crystal & symmetry & functional & energy above hull (E_hull) [meV/atom] & atomization energy per atom [eV per atom] & electronic DOS g(EF) [per eV per atom] & bare Sommerfeld coefficient [mJ/(mol K²)] & ρ [g cm⁻³] & formation energy with SOC [eV per atom] \\
\hline
Ba₂NiSn₆ & P3̄m1 & DFT-r2SCAN & 40 & 3.61 & 0.38 & 8.01 & 6.60 & -0.471 \\
YNi5Sn2 & Immm & DFT-r2SCAN & 132 & 4.45 & 0.81 & 15.28 & 8.13 & -0.215 \\